DFT results

With PET-MAD-S 1.6 (machine-learned potential), we obtain for Zr2RuB [P63/mmc] a formation energy of -0.30 eV/atom.